First-principles data

formula & space group & theory & result \\
\hline
Nb3TeBr4Cl3 & P3m1 & r²SCAN+rVV10 & volume of the unit cell 288.2 Å³; number of atoms in the cell 11 \\
Mo2RhNi & Pmmm & DFT (r2SCAN) & volume of the unit cell 55.00 Å³; number of formula units Z 1 \\
TaNbC & P21/m & DFT-PBE & volume of the unit cell (12 atoms) 168.8 Å³ \\
B13Ge2 & R-3m & DFT (r2SCAN) & volume of the unit cell (hexagonal axes, Z = 3) 419.4 Å³ \\
V3BrF7 & P42/mmc & r²SCAN+U & volume of the unit cell 341.2 Å³; number of atoms in the cell 22 \\
Sc2B2O4SeS & Cm & DFT-PBEsol & volume of the unit cell 323.2 Å³; number of atoms in the cell 20; volume per atom 16.16 Å³ \\
LaPt2GeSn & Pmm2 & PET-MAD-S 1.6 (machine-learned potential) & volume of the unit cell (Z = 2) 211.0 Å³ \\
ZnWSe4 & P2/c & DFT-PBEsol & volume of the unit cell (Z = 2) 262.6 Å³ \\
Nb5W & Cmmm & B3LYP & volume of the unit cell (Z = 2) 215.6 Å³; volume per atom 17.97 Å³ \\
HfZr3Ti3Sn & P3m1 & DFT (r2SCAN) & volume of the unit cell 329.0 Å³; number of atoms in the cell 16; volume per atom 20.56 Å³ \\
NiSi & I41/amd & PET-MAD-S 1.6 (machine-learned potential) & volume of the unit cell (8 atoms) 87.17 Å³; volume per atom 10.90 Å³ \\
CaIn2O4 & Fd-3m & DFT (r2SCAN) & volume of the unit cell (56 atoms) 799.1 Å³ \\
HgSO4 & Pmn21 & PET-MAD (a learned potential that was trained on r²SCAN), at its own relaxed structure and not DFT's & volume of the unit cell 153.6 Å³; number of formula units Z 2 \\
In3AlP3As & Amm2 & HISS+SOC & volume of the unit cell 391.8 Å³; number of formula units Z 2 \\
LaB7C3N4 & P63/m & DFT (r2SCAN) & volume of the unit cell 381.9 Å³; number of atoms in the cell 30 \\
MnCoNi2Ge2 & Pmma & DFT (r2SCAN) & volume of the unit cell (Z = 2) 145.1 Å³ \\
SnSi2CGe2 & P3m1 & rev-vdW-DF2 & volume of the unit cell (Z = 1) 110.4 Å³ \\
Zr2InZn & P4/mmm & BLYP & volume of the unit cell (Z = 1) 84.99 Å³ \\
CdFeF4 & I41md & r²SCAN+U & volume of the unit cell 328.8 Å³; number of atoms in the cell 24 \\
AgAl & Pnma & PET-OMat-S (machine-learned potential) & volume of the unit cell 140.0 Å³; number of atoms in the cell 8; volume per atom 17.51 Å³ \\
Sc2Ti3Si4 & P21/c & DFT (r2SCAN) & volume of the unit cell (Z = 2) 295.7 Å³ \\
PbSe & Pm-3m & GFN1-xTB (tight binding) & volume of the unit cell (Z = 1) 45.39 Å³; volume per atom 22.69 Å³ \\
C7H7N2O8Pr & P-1 & r²SCAN+rVV10 & volume of the unit cell (50 atoms) 504.5 Å³ \\
K2SrNb6F18 & R-3 & DFT (r2SCAN) & volume of the unit cell (hexagonal axes, Z = 3) 1220 Å³ \\
BiNiPoO6 & P-31c & r²SCAN+U & volume of the unit cell (Z = 2) 232.7 Å³ \\
InF3 & R-3c & DFT-PBEsol & volume of the unit cell (hexagonal axes) 365.5 Å³; number of atoms in the cell 24 \\
NaCl & - & PBE+D3(BJ) & volume of the unit cell 174.0 Å³; number of formula units Z 4 \\
NOCl & Pnma & HSE06+D3(BJ) & volume of the unit cell (Z = 4) 226.8 Å³; volume per atom 18.90 Å³ \\
Sc2Br3Cl & C2/m & r²SCAN+rVV10 & volume of the unit cell (24 atoms) 619.9 Å³ \\
In2ZrS5 & P-3m1 & r²SCAN+rVV10 & volume of the unit cell (8 atoms) 181.7 Å³; volume per atom 22.71 Å³ \\
Ir3WO8 & Immm & DFT-PBEsol & volume of the unit cell 258.0 Å³; number of atoms in the cell 24; volume per atom 10.75 Å³ \\
MgInAl2As3Se & Pmm2 & hybrid DFT (HSE06) & volume of the unit cell (Z = 1) 200.8 Å³ \\